Simulation summary

LDA gives cubic Hf1 Pt1 Zn2 in F-43m, #216 an elastic constant C44 of 61.74 GPa and a ν_VRH of 0.435. PET-OMAD-S (machine-learned potential) predicts that rhombohedral Ir1 Na1 Se2 in R-3m, #166 has an elastic constant C44 of 20.05 GPa, a ν_VRH of 0.287, a longitudinal wave velocity of the polycrystalline aggregate of 3.481 km s⁻¹, an isotropic aggregate V_S of 1.903 km s⁻¹ and a Debye temperature Θ_D from the average sound velocity of 232.2 K. MACE-MPA-0+D3(BJ) (machine-learned potential) gives trigonal Mg1 Te6 Zn5 in P3m1, #156 an elastic constant C44 of 14.53 GPa, a ν_VRH of 0.339, a longitudinal wave velocity of the polycrystalline aggregate of 3.748 km s⁻¹, an isotropic aggregate V_S of 1.851 km s⁻¹ and a Debye temperature Θ_D from the average sound velocity of 200.4 K. PET-MAD-S 1.6 (machine-learned potential) gives MgPt2Zn2Ga2 in R-3m an elastic constant C44 of 18.88 GPa, a ν_VRH of 0.353, a longitudinal wave velocity of the polycrystalline aggregate of 3.856 km s⁻¹, an isotropic aggregate V_S of 1.837 km s⁻¹ and a Debye temperature Θ_D from the average sound velocity of 244.6 K. PET-OMat-S+D3(BJ) (machine-learned potential) gives rhombohedral As3 Ga7 N1 P3 in R3m, #160 an elastic constant C44 of 37.97 GPa, a ν_VRH of 0.268, a Vickers hardness (empirical model) of 6.363 GPa, a longitudinal wave velocity of the polycrystalline aggregate of 5.235 km s⁻¹, an isotropic aggregate V_S of 2.949 km s⁻¹ and a Debye temperature Θ_D from the average sound velocity of 359.4 K. MACE-MPA-0 (machine-learned potential) gives V3CrB8 in P6/mmm an elastic constant C44 of 223.7 GPa, a maximum zone-centre phonon frequency ω_max of the modelled cell of 954.4 cm^-1, an enthalpy of mixing ΔH_mix from the P6/mmm end members VB2 and CrB2 of -13.47 meV per atom, a ν_VRH of 0.198, a longitudinal wave velocity of the polycrystalline aggregate of 10.87 km s⁻¹ and an isotropic aggregate V_S of 6.669 km s⁻¹. PBEsol gives Sr2VInAl2S8 in P-42m an elastic constant C44 of 12.32 GPa, a largest single-site spin moment (m_max) of 1.713 Bohr magnetons, a ν_VRH of 0.290, a longitudinal wave velocity of the polycrystalline aggregate of 4.346 km s⁻¹, an isotropic aggregate V_S of 2.362 km s⁻¹ and a Debye temperature Θ_D from the average sound velocity of 272.8 K. PET-OMat-S (machine-learned potential) gives tetragonal Au1 Zn1 Zr2 in P4/mmm, #123 an elastic constant C44 of 62.82 GPa and a ν_VRH of 0.359. SevenNet-l3i5 (machine-learned potential) gives tetragonal lithium zinc germanate (Li2ZnGeO4) in I-42m, #121 an elastic constant C44 of 56.40 GPa, a ν_VRH of 0.296, a longitudinal wave velocity of the polycrystalline aggregate of 6.062 km s⁻¹, an isotropic aggregate V_S of 3.265 km s⁻¹ and a Debye temperature Θ_D from the average sound velocity of 485.4 K. PET-MAD-S 1.6 (machine-learned potential) gives Y5Cu4Ga in P4/mmm an elastic constant C44 of 32.19 GPa, a ν_VRH of 0.298, a longitudinal wave velocity of the polycrystalline aggregate of 4.277 km s⁻¹, an isotropic aggregate V_S of 2.294 km s⁻¹ and a Debye temperature Θ_D from the average sound velocity of 275.8 K. MACE-MPA-0 (machine-learned potential) predicts that rhombohedral Ge3 Se1 Sn1 Te3 in R3m, #160 has an elastic constant C44 of 13.89 GPa, a ν_VRH of 0.303, a longitudinal wave velocity of the polycrystalline aggregate of 2.910 km s⁻¹, an isotropic aggregate V_S of 1.548 km s⁻¹ and a Debye temperature Θ_D from the average sound velocity of 168.3 K.